Computed values

- MoReS<sub>2</sub>Se<sub>2</sub> [P-6m2]: PBE+D3(BJ) unit cell volume 111.4 Å³, number of atoms in the cell 6, volume per atom 18.56 Å³
- AuCu<sub>2</sub>Zn [Pmm2]: r2SCAN+SOC unit cell volume 54.00 Å³, number of formula units Z 1
- sodium molybdate [Fd-3m]: PBE+D3 unit cell volume (56 atoms) 752.1 Å³, volume per atom 13.43 Å³
- PbAg2O2 [I41/amd]: DFT-PBEsol unit cell volume 329.9 Å³, number of atoms in the cell 20
- Ba<sub>2</sub>IrPd [P-3m1]: DFT-r2SCAN unit cell volume (Z = 1) 120.1 Å³
- MgZnTh<sub>2</sub>N<sub>4</sub> [Pmm2]: rVV10+SOC unit cell volume 128.9 Å³, number of formula units Z 1, volume per atom 16.12 Å³
- Na2HgCd2Te4 [C2/c]: DFT-r2SCAN unit cell volume 1145 Å³, number of atoms in the cell 36
- BaGdI<sub>4</sub> [C2/c]: r2SCAN+rVV10 unit cell volume 935.3 Å³, number of atoms in the cell 24
- Ca<sub>2</sub>RhSi [P2<sub>1</sub>/c]: DFT-r2SCAN unit cell volume (32 atoms) 738.2 Å³, volume per atom 23.07 Å³
- NaLiC<sub>2</sub> [Imm2]: DFT-r2SCAN unit cell volume 121.8 Å³, number of atoms in the cell 8
- HfTa<sub>2</sub>CN<sub>2</sub> [P3m1]: SevenNet-0 (machine-learned potential) unit cell volume 67.84 Å³, number of formula units Z 1
- WHf3O8 [C2/m]: DFT-PBEsol unit cell volume 291.0 Å³, number of atoms in the cell 24